Simulation summary

formula & space group & theory & result \\
\hline
Na6CdGe2 & C2/m & DFT-r2SCAN & density of states at the Fermi level 0.031 per eV per atom \\
Fe(NH$_3$)$_2$PO$_4$ & P2$_1$/c, monoclinic & r2SCAN+U & modulus of elasticity in shear 26.0 GPa; Young's modulus 67.9 GPa; Poisson coefficient 0.30; D$_{calc}$ 2.50 g/cm3; bulk modulus of elasticity 54.4 GPa; universal anisotropic index 2.4 \\